- orthorhombic MoAs (Cmcm): r2SCAN+SOC volume of the unit cell (Z = 12) 380.2 Å³